When Hf₆Sc₈ZnN₁₅ (space group R3m) is calculated with DFT (r2SCAN), the width of the clear window above the lowest plasmon is 0.67 eV, the width of the hyperbolic range of photon energy is 0.00 eV, the chroma C* is 59, the lightness L* is 44, the redness a* is 58 and the yellowness b* is -1.